VASP (PBEsol) gives WS2, doped with 10^17 cm⁻³ Nb, grown at 900 °C with anion share 0 a log₁₀ of the valence-band hole concentration in cm⁻³ of 16.80 and a supersaturation Δμ of -1.14 eV.
Our DFT code (r2SCAN) gives SnSe, doped with 10^18.83 cm⁻³ Na, grown at 370 °C with anion share 1 a log₁₀ of the valence-band hole concentration in cm⁻³ of 19.65, a solid solubility as log10(atoms/cm³) of 20.11 and a supersaturation Δμ of -0.256 eV.